Computed values

Zr7MoO16 (P1)
functional: r²SCAN
E_form: -3.49 eV/atom

Hf2NbTe6 (P-31m)
functional: r2SCAN+D3(BJ)
E_form: -0.79 eV/atom

NiAsSe (Pmn21)
functional: r²SCAN
E_form: -0.32 eV/atom

PdAg2S (Cmcm)
functional: r²SCAN
E_form: -0.20 eV/atom

Pd2Pt2In (C2/c)
functional: r²SCAN
E_form: -0.35 eV/atom

Ba2Pd(AsO4)2 (C2/m)
functional: r²SCAN
E_form: -2.01 eV/atom

MgTaRh2 (Fm-3m)
functional: r²SCAN
E_form: -0.60 eV/atom

TiCu2Al (P4mm)
functional: LDA
remark: doubtful: it includes the strain energy of another functional's geometry
E_form: -0.20 eV/atom

Mg3Hg2Se5 (I-4m2)
functional: GGA-PBEsol
E_form: -0.80 eV/atom

K3Ca2USe6 (C2/m)
functional: r2SCAN+rVV10
E_form: -1.81 eV/atom

Ti4Cr2Ge5 (Ibam)
functional: GGA-PBEsol
E_form: -0.56 eV/atom

NaAl2TaO6 (R-3)
functional: GGA-PBEsol
E_form: -2.77 eV/atom

yttrium hafnate pyrochlore
functional: r²SCAN
E_form: -3.83 eV/atom

neptunium diboride (P6/mmm)
functional: r²SCAN
E_form: -0.55 eV/atom

CdAlPSe (R3m)
functional: LAK
remark: doubtful: it includes the strain energy of another functional's geometry
E_form: -0.71 eV/atom

Sc2AuGa3 (P3m1)
functional: OFR2
E_form: -0.71 eV/atom

ScZrSeS (R3m)
functional: r²SCAN
E_form: -1.75 eV/atom

Ba2PbPaS6 (P21/c)
functional: r2SCAN+rVV10
E_form: -1.75 eV/atom

BaSn5S6 (P21)
functional: r2SCAN+rVV10
E_form: -0.82 eV/atom

YSbO3 (R3m)
functional: r²SCAN
E_form: -2.60 eV/atom

Mg2NiO4 (Cmmm)
functional: r²SCAN
E_form: -2.17 eV/atom

RuPt3 (Pm-3m)
functional: rSCAN
remark: doubtful: it includes the strain energy of another functional's geometry
E_form: 0.08 eV/atom

CrPt4 (I4/m)
functional: r²SCAN
remark: not the ground state
E_form: -0.20 eV/atom

Tl2Ag2ThTe4 (C2/m)
functional: r2SCAN+rVV10
E_form: -0.67 eV/atom